Simulation summary

Calculations on Ge in place of Ga at the interface of Pt(001) on GaAs(001) (0.78×10¹⁴ per cm²) with DFT-r2SCAN (remark: an idealized interface; this method failed its lab check on Si and Ge) yield a ΔΦBn (doped − undoped) of 0.00 eV.
With DFT-r2SCAN, we obtain for Sn substituting for Si at the CoSi₂(001)/Si(001) interface with a half monolayer of Co (at a coverage of 1.69 × 10¹⁴ atoms cm⁻²) (remark: an idealized interface; this method failed its lab check) a ΔΦBn (doped − undoped) of -0.04 eV.
With DFT-r2SCAN, we obtain for P in place of Ge or Si at the interface of Ti5Si3(0001) on Si0.5Ge0.5(111) (1.88×10¹⁴ per cm²) (remark: another sort of site lies lower; an idealized interface; this method failed its lab check) a ΔΦBn (doped − undoped) of -0.03 eV.
Calculations on In in place of Si at the interface of MoSi2(001) on Si(110) (0.8×10¹⁴ per cm²) with DFT-r2SCAN (remark: an idealized interface; this method failed its lab check) yield a ΔΦBn (doped − undoped) of 0.02 eV.